DFT results

According to r2SCAN+rVV10, HfRb2S3 [Pnma, #62] has a D_calc of 4.10 g/cm3, an energy relative to the most stable decomposition products of -74 meV atom⁻¹ and a cohesive energy of the solid of 4.66 eV/atom. At the r2SCAN with spin–orbit coupling level, positive charge carriers (holes) in AgCuGeHgSe4 [I-4, #82] (remark: The undoped crystal's own electrons and holes change the coefficient by 10 μV/K or more up to 10¹⁹ per cm³ at 300 K, up to 10²⁰ at 600 K and up to 10²⁰ at 900 K, and the second set's often at heavier doping and lower temperature too. Those values, of which some even have their sign reversed, hang on the gap, and on giving electrons and holes the same relaxation time. r2SCAN can close a real gap) shows a Seebeck coefficient S at T = 600 K and doping concentration 1e+18 cm⁻³ of -52 μV K⁻¹, a Seebeck coefficient S at T = 600 K and doping concentration 1e+19 cm⁻³ of 7 μV K⁻¹, a Seebeck coefficient S at T = 600 K and doping concentration 1e+20 cm⁻³ of 219 μV K⁻¹ and a Seebeck coefficient S at T = 600 K and doping concentration 1e+21 cm⁻³ of 116 μV K⁻¹. According to LDA, a neutral vacancy on the Rb sublattice in Ag2Rb2Se2Te2Zr [C2, #5] (pure-element reservoirs, 36-atom supercell) (remark: doubtful: it includes the strain energy of another functional's geometry) has an E_f of 2.9 eV. At the r2SCAN+rVV10 level, RaSrAs6 [Cm] shows a D(EF) of 0.055 per eV per atom. According to r2SCAN+rVV10, chalcopyrite CdP2Sn has an electron effective mass m* of 0.08 m_0. Measurements on CdP2Sn (I-42d) find an electron mass of 0.036 m_e (chalcopyrite, 300 K). According to r2SCAN, Br2CdCl2K2 [I4/mmm, #139] has a lowest q = 0 optical phonon frequency ν_opt (minus sign if imaginary) of 38.90 cm⁻¹, a mean electronic dielectric constant ε∞ of 2.817, a static refractive index n(0) averaged over directions of 1.679 and a signed birefringence (nε − nω) of 0.014. According to DD-r2SCANH, a neutral vacancy on the N sublattice (next to 1 Mg and 3 Sc) in MgN8Sc6Sn [P-42m, #111] (32-atom simulation cell) has a computed largest energy gap near the Fermi level of 1.084 eV, a computed gap between the highest occupied and lowest unoccupied levels of 1.039 eV, a net μ_spin per cell of 1 μB and a maximum local spin moment of 0.066 μB. At the r2SCAN level, Y2B5 [C2/c] (remark: metallic, and in good metals electrons carry most of the heat) shows a K/G of 1.39, a longitudinal acoustic velocity of 7.65 km/s, a transverse speed of sound of 4.63 km/s, a Debye sound velocity vD of 5.12 km/s, a Debye temperature of 655 K and a minimum phonon thermal conductivity of 1.7 W/m·K. According to HSE06, Co5Hf [Cmmm, #65] (remark: doubtful: the cell isn't fully relaxed) has a DOS near EF (about ±0.2 eV) of 0.347 states/eV per atom, a spin polarization P close to the Fermi level of -8.62 % and a maximum local spin moment of 2.038 μB. At the r2SCAN+rVV10 level, Au2GaSe4Ta2 [P3m1, #156] shows a dNN(Au–Ga) of 2.58 Å and a dNN(Ta–Se) of 2.58 Å. According to r2SCAN, the (100) facet of O6SnTi2 [Pbcn, #60] has a surface energy of 1.3 J/m². At the r2SCAN+rVV10 level, Cl10Cs4Mg3 [I4/mmm, #139] shows a hole effective mass mh* in the (001) plane of 2.2 m_0. According to r2SCAN, a small hole polaron in shandite-type Co3InS2Sn (remark: no self-trapped carrier was found) has an EST of 0.00 eV. According to r2SCAN+U, AgF6Mo [P-1, #2] has a B0 of 14 GPa. According to r2SCAN, BiCa4Ga [C2/c, #15] has a magnetic moment per atom of 0.2 Bohr magnetons per atom. At the PBEsol level, Fe2MnPd [Cmmm, #65] (remark: not the ground state) shows a lowest q = 0 optical phonon frequency ν_opt (minus sign if imaginary) of 104.2 cm⁻¹. At the mTASK level, bismite (Bi2O3) (single point on the r2SCAN geometry) shows a computed electronic band gap of 3.6 eV. Experimentally, Bi2O3 (P21/c) has a band gap of 2.8 eV (approximate). According to r2SCAN+rVV10, Bi2GeTe4 [R-3m, #166] has a ⟨q_Bader⟩(Bi) of 0.75 e, a ⟨q_Bader⟩(Ge) of 0.48 e and a ⟨q_Bader⟩(Te) of -0.49 e. According to PBEsol, HI2Rb [I4/mcm, #140] has an elastic constant C33 of 11.58 GPa, an elastic constant C44 of 4.14 GPa, a ν (Hill average) of 0.277, a vL (polycrystal) of 2.077 km/s, an aggregate shear-wave velocity VS of 1.153 km/s and a Debye temperature derived from elastic moduli of 115.2 K. At the r2SCAN+U+rVV10 level, molysite (Cl3Fe) [R-3, #148] shows an average Bader volume of Fe of 9.1 Å^3 and an average Bader volume of Cl of 27.7 Å^3. According to r2SCAN, PtRh5W2 [Amm2, #38] has an electron occupation of the 5d subshell per tungsten atom of 4.7, a W 5d-band center vs. EF (occupied states) of -3.66 eV, an electron occupation of the 4d subshell per rhodium atom of 8.2, a Rh 4d-band center vs. EF (occupied states) of -3.40 eV, an electron occupation of the 5d subshell per platinum atom of 8.8 and a Pt 5d-band center vs. EF (occupied states) of -4.59 eV. According to r2SCAN, CaLaZn10 [Pmmm, #47] has an interband part of Im ε(ω) at a photon energy of 0.5 eV of 89, an interband part of Im ε(ω) at a photon energy of 0.75 eV of 46, an interband part of Im ε(ω) at a photon energy of 1 eV of 27, an interband part of Im ε(ω) at a photon energy of 1.25 eV of 24, an interband part of Im ε(ω) at a photon energy of 1.5 eV of 28 and an interband part of Im ε(ω) at a photon energy of 2 eV of 25. According to r2SCAN+rVV10 shifted to the HSE06 gap, Cl2F4PbRb2 [I4/mmm, #139] has a direct optical absorption onset E_onset at 1 μm⁻¹ of 4.64 eV, a computed absorption onset energy minus bandgap of 0.24 eV, a direct optical absorption onset E_onset at 10 μm⁻¹ of 5.15 eV, a direct absorption coefficient at 589 nm of 0.00 per μm and an ideal solar cell efficiency η (thickness L = 0.5 μm, direct absorption) of 0.0 %. At the r2SCAN+rVV10 level, C13H8AgF3N2O3S2 [P-1] shows a formation enthalpy of -0.4 eV/atom. At the r2SCAN level, Ba4CaMg5 [P4/mmm, #123] shows a principal EFG component Vzz at the Ca site of 1.38 ×10²¹ V/m², a (Vxx − Vyy)/Vzz at the Ca site of 0.00, a magnitude of the Ca quadrupole coupling constant of 1.36 MHz and a highest pure quadrupole resonance frequency of calcium of 0.291 MHz. According to r2SCAN shifted to the HSE06 gap with spin–orbit coupling, C2Na2O6Pb [R-3, #148] has a direct optical absorption onset E_onset at 1 μm⁻¹ of 4.59 eV, a computed absorption onset energy minus bandgap of 0.18 eV, a direct optical absorption onset E_onset at 10 μm⁻¹ of 4.65 eV, a direct absorption coefficient at 589 nm of 0.00 per μm and an ideal solar cell efficiency η (thickness L = 0.5 μm, direct absorption) of 0.0 %. According to HSE06, PdPt2Ru [R-3m, #166] has a computed electronic band gap of 0.0 eV. At the MGGAC level, F6HgTc [C2/m, #12] (strained +3.38% in shear between [001] and [010]) (remark: doubtful: the average over energy may be far from the value at the Fermi level itself, and can even change the other way) shows a DOS near EF (about ±0.2 eV) of 0.983 states/eV per atom. According to r2SCAN, Cl4H2O2Rb2Se [Cmc21, #36] has a K/G of 1.87, a longitudinal acoustic velocity of 3.00 km/s, a transverse speed of sound of 1.68 km/s, a Debye sound velocity vD of 1.87 km/s, a Debye temperature of 199 K and a minimum phonon thermal conductivity of 0.45 W/m·K. According to r2SCAN+rVV10, C2H6N4O [P21/c, #14] has an average on-site harmonic force constant for carbon of 909 N/m, an average on-site harmonic force constant for hydrogen of 255 N/m, an average on-site harmonic force constant for oxygen of 405 N/m and an average on-site harmonic force constant for nitrogen of 763 N/m. At the r2SCAN+rVV10 level, Br4I2K2Zr [C2/m, #12] shows a principal EFG component Vzz at the Br site of 10.9 ×10²¹ V/m², a (Vxx − Vyy)/Vzz at the Br site of 0.09, a magnitude of the Br quadrupole coupling constant of 81.1 MHz and a highest pure quadrupole resonance frequency of bromine of 40.6 MHz. At the r2SCAN+rVV10 with HSE06 band edges level, the interface between Ag (111) and Si-terminated La2SiO5 (010) (X1 oxyorthosilicate structure) shows a φBn of 2.51 eV.